Computed values

monoclinic BiMn$_{3}$B$_{4}$O$_{12}$ [#5], at 600 K by r²SCAN+U → lattice thermal conductivity κ$_{L}$ in the a direction 2.7 W/m-K, b-axis lattice thermal conductivity 3.2 W/m-K, κ$_{L}$ along c 1.7 W/m-K
triclinic RuP$_{2}$O$_{7}$ [#2], at 300 K by r²SCAN → lattice thermal conductivity κ$_{L}$ 8.1 W/m-K, k$_{L}$ (no isotope scattering) 8.2 W/m-K, lattice thermal conductivity at a grain size of 100 nm 5.1 W/m-K, lattice heat diffusivity 3.9 mm²/s, volumetric heat capacity at constant volume 2.06 MJ/(m³ K), heat-capacity-weighted phonon–phonon linewidth in per cent of frequency 1.2
cubic RhTaGe [#216], at 300 K by r²SCAN → lattice thermal conductivity κ$_{L}$ 28 W/m-K, k$_{L}$ (no isotope scattering) 30 W/m-K, lattice thermal conductivity at a grain size of 100 nm 14 W/m-K, lattice heat diffusivity 13 mm²/s, volumetric heat capacity at constant volume 2.23 MJ/(m³ K), heat-capacity-weighted phonon–phonon linewidth in per cent of frequency 0.35
BaSeF [C2/m], at 300 K by r²SCAN+rVV10 → lattice thermal conductivity κ$_{L}$ in the a direction 2.8 W/m-K, b-axis lattice thermal conductivity 3.1 W/m-K, κ$_{L}$ along c 2.1 W/m-K
Rh2O3(II)-type gallia, at 600 K by r²SCAN → lattice thermal conductivity κ$_{L}$ 4.9 W/m-K, k$_{L}$ (no isotope scattering) 4.9 W/m-K, lattice thermal conductivity at a grain size of 100 nm 4.1 W/m-K, lattice heat diffusivity 1.2 mm²/s, volumetric heat capacity at constant volume 4.06 MJ/(m³ K), heat-capacity-weighted phonon–phonon linewidth in per cent of frequency 4.7
Zn3ScAlO6 [R3m], at 300 K by r²SCAN → lattice thermal conductivity κ$_{L}$ in the a direction 27 W/m-K, b-axis lattice thermal conductivity 27 W/m-K, κ$_{L}$ along c 11 W/m-K
hexagonal AgLa$_{3}$SiSe$_{7}$ [#173], at 300 K by r²SCAN → lattice thermal conductivity κ$_{L}$ 1.5 W/m-K, k$_{L}$ (no isotope scattering) 1.5 W/m-K, lattice thermal conductivity at a grain size of 100 nm 1.1 W/m-K, lattice heat diffusivity 0.97 mm²/s, volumetric heat capacity at constant volume 1.50 MJ/(m³ K), heat-capacity-weighted phonon–phonon linewidth in per cent of frequency 1.5
orthorhombic ZrCuKS$_{3}$ [#63], at 300 K by r²SCAN → lattice thermal conductivity κ$_{L}$ 2.6 W/m-K, k$_{L}$ (no isotope scattering) 2.6 W/m-K, lattice thermal conductivity at a grain size of 100 nm 2.1 W/m-K, lattice heat diffusivity 1.5 mm²/s, volumetric heat capacity at constant volume 1.77 MJ/(m³ K), heat-capacity-weighted phonon–phonon linewidth in per cent of frequency 3.4
Sr3ScP3 [Pnma], at 600 K by r²SCAN+rVV10 → lattice thermal conductivity κ$_{L}$ 1.2 W/m-K, k$_{L}$ (no isotope scattering) 1.2 W/m-K, lattice thermal conductivity at a grain size of 100 nm 1.0 W/m-K, lattice heat diffusivity 0.82 mm²/s, volumetric heat capacity at constant volume 1.47 MJ/(m³ K), heat-capacity-weighted phonon–phonon linewidth in per cent of frequency 3.5
orthorhombic VGaO$_{3}$ [#63], at 600 K by r²SCAN+U → lattice thermal conductivity κ$_{L}$ in the a direction 13 W/m-K, b-axis lattice thermal conductivity 5.9 W/m-K, κ$_{L}$ along c 8.3 W/m-K
cubic Ni$_{2}$Y$_{2}$O$_{7}$ [#227], at 300 K by r²SCAN+U → lattice thermal conductivity κ$_{L}$ 11 W/m-K, k$_{L}$ (no isotope scattering) 11 W/m-K, lattice thermal conductivity at a grain size of 100 nm 5.9 W/m-K, lattice heat diffusivity 3.8 mm²/s, volumetric heat capacity at constant volume 2.85 MJ/(m³ K), heat-capacity-weighted phonon–phonon linewidth in per cent of frequency 1.5
Gd2W3O12 [C2/c], at 300 K by r²SCAN → lattice thermal conductivity κ$_{L}$ in the a direction 2.0 W/m-K, b-axis lattice thermal conductivity 1.9 W/m-K, κ$_{L}$ along c 1.8 W/m-K